Calculated properties

- SnICl [No. 62]: r²SCAN+rVV10 theoretical density 5.12 g/cm^3, decomposition energy ΔEd (compound minus competing phases) 21 meV per atom, cohesive energy Ec 2.94 eV/atom
- PdSrN [No. 131]: GGA-PBE theoretical density 6.04 g/cm^3, decomposition energy ΔEd (compound minus competing phases) 50 meV per atom, cohesive energy Ec 4.04 eV/atom, electronic density of states at the Fermi level N(EF) 0.42 per eV per atom
- HgRa3 [No. 194]: r²SCAN theoretical density 5.73 g/cm^3, decomposition energy ΔEd (compound minus competing phases) 181 meV per atom, cohesive energy Ec 1.30 eV/atom, electronic density of states at the Fermi level N(EF) 1.17 per eV per atom
- CsSrPSe2S2 [Pnma]: r²SCAN+rVV10 theoretical density 3.95 g/cm^3, decomposition energy ΔEd (compound minus competing phases) 16 meV per atom, cohesive energy Ec 3.85 eV/atom